Computed values

Compound  Symmetry  System  Functional  Result
AlCuTi  P3m1  -  GGA-PBEsol  S(298.15 K) 91.95 J/(mol K)
HfH  P4/nmm  element: H  a learned potential, harmonic, at constant volume, on a structure that the potential relaxed and DFT didn't  constant-volume heat capacity C_V at 298 K (MLIP, harmonic approximation) 27.4 J/(mol K)
PdK2Se4  C2/m  element: K  a learned potential, harmonic, at constant volume, on a structure that the potential relaxed and DFT didn't  constant-volume heat capacity C_V at 298 K (MLIP, harmonic approximation) 167.3 J/(mol K)
AlZn2SbN4  I-4  element: Sb  PBEsol, harmonic  PBEsol first phonon gap edge ratio (upper/lower, 1 if gapless) 1.29; harmonic ZPVE at the GGA-PBEsol level 73.8 meV/atom; vibrational entropy at 298 K (PBEsol) 142.4 J/(mol K); PBEsol antimony phonon band center 206 cm^-1; PBEsol average force constant of antimony 464 N/m; DFT-PBEsol per-axis ⟨u²⟩^(1/2) of Sb at T = 0 K 0.0305 angstrom